Computed values

Compound	Symmetry	Theory	Result
AlDy	No. 221	r²SCAN	unit cell volume (2 atoms) 46.00 Å³; volume per atom 23.00 Å³
InKS<sub>2</sub>	No. 166	r²SCAN	unit cell volume (hexagonal axes, Z = 3) 288.0 Å³
Hg<sub>2</sub>SeTe	No. 156	r²SCAN	unit cell volume 130.2 Å³; number of formula units Z 1
BaGe<sub>4</sub>O<sub>6</sub>Sr	No. 38	HSE06	unit cell volume 417.7 Å³; number of atoms in the cell 24
Be2Si2Bi3Sb	C2	r²SCAN	unit cell volume 424.6 Å³; number of atoms in the cell 16
HfPtS<sub>2</sub>Te<sub>2</sub>	No. 8	PET-MAD-S 1.6 (machine-learned potential)	unit cell volume 609.1 Å³; number of formula units Z 4
Cu2CaSiSe4	I-42m	LC-ωPBE	unit cell volume 362.0 Å³; number of formula units Z 2
RaSe<sub>2</sub>Te	No. 6	r2SCAN+rVV10	unit cell volume (4 atoms) 131.7 Å³
Pb2PoS	R-3m	r2SCAN+rVV10	unit cell volume (hexagonal axes) 370.7 Å³; number of atoms in the cell 12
EuHgKSb	No. 216	r2SCAN+rVV10	unit cell volume (16 atoms) 496.2 Å³; volume per atom 31.01 Å³
F<sub>6</sub>NiSn	No. 148	HSE06	unit cell volume (hexagonal axes, Z = 3) 335.4 Å³
Hg2SnSe4	I-4	optB86b-vdW	unit cell volume 397.7 Å³; number of formula units Z 2; volume per atom 28.41 Å³
AlGa<sub>4</sub>N<sub>4</sub>P	No. 44	PBE	unit cell volume (Z = 2) 262.3 Å³
HgMg4SSe4	R3m	r2SCAN+rVV10	unit cell volume (hexagonal axes) 776.8 Å³; number of formula units Z 3; volume per atom 25.89 Å³
F<sub>3</sub>Y	No. 221	PBE	unit cell volume (Z = 1) 83.98 Å³
In<sub>2</sub>NbO<sub>8</sub>Ta	No. 3	MS2	unit cell volume 145.3 Å³; number of formula units Z 1